{"compound": "Ag5FCl4", "space_group": "I4/mmm", "system": "(001) plane strained biaxially by -1.2%", "method": "PBEsol", "V/N [Å³ per atom]": 20.1}